Simulation summary

K2AgP4O12 (space group Cc)
functional: r2SCAN meta-GGA
cell volume per atom: 14.4 Å³ per atom

NaZnSeH (space group R-3m), -0.75% biaxial strain in the (11-20) plane
functional: r2SCAN meta-GGA
frequency of the lowest Γ-point optical mode (negative values denote imaginary frequencies): 51.53 cm⁻¹
average high-frequency dielectric constant: 4.620
long-wavelength refractive index n∞ averaged over polarisation directions: 2.149

Al4Ta2Zr(101) surface (space group I4/mmm, No. 139), 12.6 Å thick
functional: DFT (PBEsol)
work function φ: 4.57 eV

Bi2GaHf6 (space group P-62m, No. 189)
functional: r2SCAN meta-GGA
cell volume per atom: 21.9 Å³ per atom

Sn2Ni9Mn (space group P4/mmm, No. 123)
functional: r2SCAN meta-GGA
orbital-resolved DOS at EF for Mn 3d (eV⁻¹ per Mn atom): 0.22
orbital-resolved DOS at EF for Ni 3d (eV⁻¹ per Ni atom): 0.71
orbital-resolved DOS at EF for Sn 5s (eV⁻¹ per Sn atom): 0.052
orbital-resolved DOS at EF for Sn 5p (eV⁻¹ per Sn atom): 0.19

PdMoTiHf (space group P4mm, No. 99)
functional: PET-OMat-S (machine-learned potential)
shear modulus (VRH average): 49.63 GPa
VRH Young's modulus: 134.4 GPa
elastic tensor component C11: 224.9 GPa
elastic tensor component C12: 136.1 GPa
elastic tensor component C13: 104.8 GPa
elastic tensor component C33: 240.8 GPa

K4TcO5 (space group I4)
functional: r2SCAN meta-GGA
ΔEf: -1.72 eV/atom

GaCu4La (space group Cmmm, No. 65)
functional: r2SCAN meta-GGA
elastic tensor component C11: 153 GPa
elastic tensor component C12: 73.6 GPa
elastic tensor component C13: 86.3 GPa
elastic tensor component C22: 158 GPa
elastic tensor component C23: 79.8 GPa
elastic tensor component C33: 165 GPa

Ta4CSe5 (space group C2/m, No. 12)
functional: r2SCAN meta-GGA
imaginary part of the dielectric constant due to interband transitions at 3 eV: 11
imaginary part of the dielectric constant due to interband transitions at 5 eV: 9.8

nickel orthosilicate spinel, Ag_Ni, 1 out of 8
functional: r2SCAN meta-GGA
remark: doubtful: the moment doesn't fit the electron count, so bands are partly filled on this k-mesh
calculated widest gap in the density of states around EF: 1.315 eV
calculated energy gap between occupied and unoccupied states: 0.000 eV

Cu3Ag7(110) surface (space group P4mm, No. 99), 6.0 Å thick
functional: HSE06 hybrid DFT
calculated energy gap: 0.00 eV

NpHgCsTe3 (space group Cmcm, No. 63)
functional: r2SCAN+rVV10
E_above_hull: 0.0 meV/atom
E_coh per atom: 3.38 eV/atom
ρ: 6.98 g/cm3
formation energy per atom including spin-orbit coupling: -1.027 eV/atom